Calculations on In7N2P4As (R3m) with HISS yield a unit cell volume (hexagonal axes) of 943.7 Å³, a number of formula units Z of 3 and a volume per atom of 22.47 Å³.